Computed values

calcium rhodium antimonide Ca₂Rh₂Sb (C2/c, monoclinic)
functional: DFT-r2SCAN
unit cell volume: 438.2 Å³
number of formula units Z: 4

Pb₂SnSiAs₄ (I-4, tetragonal)
functional: DFT-HSE06
cell volume V: 440.6 Å³
number of formula units Z: 2

2H-MoSSe (P63mc)
functional: rev-vdW-DF2
unit-cell volume: 112.1 Å³
number of atoms in the cell: 6
volume per atom: 18.69 Å³

lanthanum nickel gallium arsenide LaNi₄Ga₂As₂ (I4/mmm, tetragonal)
functional: DFT-r2SCAN
unit cell volume (18 atoms): 272.9 Å³
volume per atom: 15.16 Å³

L12 Pt₃Sn
functional: DFT (LDA)
volume of the unit cell (Z = 1): 62.84 Å³

chromium rhenium boride CrReB (P4/mbm, tetragonal)
functional: DFT-r2SCAN
conventional cell volume: 125.8 Å³
number of formula units Z: 4

Fe10O11F9 (Pm)
functional: r2SCAN+U
conventional cell volume (Z = 1): 328.2 Å³

rubidium lanthanum copper sulfide RbLa₂CuS₄ (Cmcm, orthorhombic)
functional: DFT-r2SCAN
volume of the unit cell (Z = 4): 849.6 Å³
volume per atom: 26.55 Å³

hafnium vanadium beryllium germanide Hf₃V₃BeGe₂ (P-62m, hexagonal)
functional: DFT-PBEsol
volume of the conventional unit cell (Z = 1): 140.5 Å³

Al₄P₃Sb (Amm2, orthorhombic)
functional: DFT-PBEsol
unit cell volume: 358.8 Å³
number of formula units Z: 2
volume per atom: 22.43 Å³

C1b MnNiSb
functional: DFT-r2SCAN
unit-cell volume (Z = 4): 204.4 Å³
volume per atom: 17.03 Å³

Mn₃Cu₃GeAs₂ (P-62m, hexagonal)
functional: DFT-r2SCAN
unit cell volume (Z = 1): 133.4 Å³

intermetallic SrPtZn (P4/nmm, tetragonal)
functional: r2SCAN+SOC
cell volume (Z = 2): 136.7 Å³

manganese lead oxide MnPbO₃ (R3c, rhombohedral)
functional: MACE-MPA-0 (machine-learned potential)
remark: not the ground state
conventional cell volume (hexagonal axes): 373.5 Å³
number of atoms in the cell: 30
volume per atom: 12.45 Å³

Sc₂AsTe (R-3m, rhombohedral)
functional: CHGNet 0.3.0 (machine-learned potential)
unit-cell volume (hexagonal axes): 278.5 Å³
number of formula units Z: 3

L12 ScPd₃ (Pm-3m, cubic)
functional: PET-MAD-S 1.6 (machine-learned potential)
cell volume (Z = 1): 62.75 Å³

ErFe4Ge2 (Pnnm)
functional: DFT-PBE
unit-cell volume (14 atoms): 205.4 Å³
volume per atom: 14.67 Å³

orthorhombic Sb₂Se₃ (Pnma, orthorhombic)
functional: r2SCAN+D4
cell volume: 562.6 Å³
number of atoms in the cell: 20
volume per atom: 28.13 Å³

NiBe2Al4 (Cmcm)
functional: DFT-PBEsol
unit cell volume (Z = 4): 353.6 Å³
volume per atom: 12.63 Å³

intermetallic CaLaAuIn (F-43m, cubic)
functional: AM05
volume of the conventional unit cell: 423.7 Å³
number of formula units Z: 4
volume per atom: 26.48 Å³

Sr2NiMoO6 (I4/m)
functional: r2SCAN+U
cell volume: 244.0 Å³
number of atoms in the cell: 20

Ga₄AlP₂As₃ (R3m, rhombohedral)
functional: PET-OMat-S (machine-learned potential)
cell volume V (hexagonal axes, 30 atoms): 677.2 Å³

intermetallic V₆WFe (Amm2, orthorhombic)
functional: r2SCAN+rVV10
unit cell volume (Z = 2): 207.7 Å³
volume per atom: 12.98 Å³

indium titanium chloride InTi₂Cl₈ (C2/m, monoclinic)
functional: r2SCAN+U+rVV10
unit cell volume (22 atoms): 660.9 Å³

barium bismuth oxide Ba₃Bi₂O (Pbam, orthorhombic)
functional: r2SCAN+rVV10
unit cell volume (24 atoms): 841.7 Å³

barium strontium mercury phosphide BaSrHgP₂ (Cmc2₁, orthorhombic)
functional: DFT-PBEsol
volume of the unit cell (20 atoms): 547.8 Å³

Na2CuOsO6 (I4/m)
functional: r2SCAN+U
unit cell volume (20 atoms): 223.4 Å³
volume per atom: 11.17 Å³

Mg3Se2Te (Imm2)
functional: B3LYP
conventional cell volume: 352.6 Å³
number of atoms in the cell: 12

AcGaH (Cmcm)
functional: DFT-r2SCAN
unit cell volume: 258.8 Å³
number of atoms in the cell: 12

intermetallic FePtMn₆ (P-6m2, hexagonal)
functional: DFT-PBEsol
unit cell volume (Z = 1): 86.93 Å³

Ca2SnBi (P4/mmm)
functional: BEEF-vdW
unit cell volume: 122.9 Å³
number of formula units Z: 1

intermetallic HfTi₂Ga₄ (Immm, orthorhombic)
functional: DFT-r2SCAN
unit cell volume: 229.4 Å³
number of atoms in the cell: 14